formula	symmetry	functional	result
HfNb3N4	Pmm2, orthorhombic	DFT-PBEsol	conventional cell volume (8 atoms) 85.07 Å³
HoLuS3	R32, rhombohedral	r²SCAN+rVV10	conventional cell volume (hexagonal axes) 753.6 Å³; number of atoms in the cell 30
BaSrSn2Se4	P2/m, monoclinic	OFR2	conventional cell volume 238.5 Å³; number of formula units Z 1
HfTi3CrC5	R3m, rhombohedral	DFT-r2SCAN	conventional cell volume (hexagonal axes) 306.9 Å³; number of atoms in the cell 30
WMo2Se2Te4	P3m1, trigonal	BEEF-vdW	conventional cell volume (Z = 1) 233.6 Å³
Mn6O7F5	Cm	r²SCAN+U	conventional cell volume 395.3 Å³; number of formula units Z 2
ErMn6Sn6	P6/mmm, hexagonal	DFT-r2SCAN	conventional cell volume (Z = 1) 249.2 Å³
Sr5InGe2	I4/mcm, tetragonal	DFT-r2SCAN	conventional cell volume (Z = 4) 1130 Å³
KSiH3	Pnma, orthorhombic	HSE06+D3	conventional cell volume 295.2 Å³; number of formula units Z 4
Ca2Mg2Hg	I4/mmm, tetragonal	DFT-r2SCAN	conventional cell volume 275.2 Å³; number of formula units Z 2; volume per atom 27.52 Å³
KRh4Ga5	P4/nmm, tetragonal	r²SCAN+rVV10	conventional cell volume (20 atoms) 383.2 Å³
ordered Sn0.25Si0.25Ge0.5	Pmc2_1, orthorhombic	DFT-PBEsol	conventional cell volume 196.5 Å³; number of atoms in the cell 8